{"formula": "NH4Y(SO4)2·H2O", "sg": "P2_1/c", "xc": "r2SCAN with spin–orbit coupling", "SOC-induced valence-band spin splitting [meV]": 0.00, "valence-band spin-splitting coefficient α [eV Å]": 0.00, "CB spin splitting [meV]": 0.00, "spin-splitting strength α in the conduction band [eV Å]": 0.00}
{"formula": "AuIr4PdZn6", "sg": "I4/mmm", "xc": "BEEF-vdW", "N(E) within ~0.4 eV of E_F [states/eV per atom]": 0.469}
{"formula": "Ge2O7Sr3", "sg": "I4/mmm", "xc": "r2SCAN+rVV10", "phonon thermal conductivity κ_ph in the direction where it is highest, from the Boltzmann equation with r2SCAN at room temperature [W/(m·K)]": 9.99}
{"formula": "glassy 84.4SiO2–15.6Al2O3 (mol%)", "xc": "r2SCAN+rVV10", "remark": "a learned potential made the glass; this method failed its lab check; its conductivities tend to be low", "vibrational thermal conductivity at 100 K in the Allen–Feldman model [W/(m·K)]": 0.458, "vibrational thermal conductivity at 150 K in the Allen–Feldman model [W/(m·K)]": 0.648, "vibrational thermal conductivity at 200 K in the Allen–Feldman model [W/(m·K)]": 0.783, "vibrational thermal conductivity at 250 K in the Allen–Feldman model [W/(m·K)]": 0.881, "vibrational thermal conductivity at 400 K in the Allen–Feldman model [W/(m·K)]": 1.06, "vibrational thermal conductivity at 500 K in the Allen–Feldman model [W/(m·K)]": 1.12}
{"formula": "Au2PdZn", "sg": "P4/mmm", "xc": "PBEsol", "min. optical phonon freq. at Γ (imag. as negative) [cm^-1]": 74.77}
{"formula": "Magnéli phase O9V5", "sg": "P-1", "xc": "vdW-DF2", "magnetization M [Bohr magnetons per atom]": 0.50}
{"formula": "RbK3Sb2O5", "sg": "Cm", "xc": "r²SCAN", "electric field gradient V_zz at Rb [×10²¹ V/m²]": 6.67, "quadrupole asymmetry parameter for rubidium": 0.48, "Rb NQCC (absolute value) [MHz]": 21.5, "highest Rb NQR frequency [MHz]": 11.2}
{"formula": "InTi2", "sg": "Cmcm", "xc": "r2SCAN+SOC", "N(E) within ~0.2 eV of E_F [states/eV per atom]": 0.857}
{"formula": "SSeZr", "sg": "P6_3mc", "xc": "r2SCAN+rVV10 shifted to the HSE06 gap", "calculated energy difference ΔE (absorption onset minus band gap) [eV]": 0.62, "energy at which direct absorption first reaches 10 per micrometre [eV]": 2.14, "coefficient of direct absorption for 589 nm light [per μm]": 7.4, "ideal PCE at 0.5 μm absorber thickness (direct transitions only) [%]": 14.0}
{"formula": "γ-Ni31Si12", "xc": "RPBE", "ΔE_f [eV atom⁻¹]": -0.46, "lab value": "formation enthalpy = -1850 kJ/mol, or -0.4459 eV/atom"}
{"formula": "ErGaIr", "sg": "Pnma", "case": "193Ir Mössbauer spectrum", "xc": "r²SCAN", "chemical isomer shift of Ir relative to iridium metal [mm/s]": 1.34}
{"formula": "Cd3Zn2TeSe4", "sg": "Imm2", "xc": "an optimally tuned hybrid with spin-orbit coupling", "calculated band-gap energy [eV]": 1.66}
{"formula": "Ba6Ge2In", "sg": "Immm", "xc": "r²SCAN", "magnetization [T]": 0.059, "spin polarization at E_F [%]": 18}
{"formula": "Cmcm CaSO4(100) on R-3m BaGeF6(11-20)", "xc": "r2SCAN+rVV10 with HSE06 band edges", "valence band offset E_v(CaSO4) − E_v(BaGeF6) [eV]": 2.12, "conduction band offset E_c(CaSO4) − E_c(BaGeF6) [eV]": 1.78}
{"formula": "Hf2Te3", "sg": "C2/m", "xc": "r2SCAN+rVV10", "Drude plasma energy ħΩ_p [eV]": 1.37, "RMS Fermi velocity [×10⁵ m/s]": 2.22, "bulk resistivity × electron mean free path [×10⁻¹⁶ Ω m²]": 63.7, "minimum unscreened plasma frequency [eV]": 1.05, "maximum plasma frequency [eV]": 1.55, "figure of merit ρλ along the optimal transport axis [×10⁻¹⁶ Ω m²]": 52.3}
{"formula": "AsGa4P2Sb", "sg": "I-4", "xc": "HSE06", "volume [A^3/atom]": 22.8}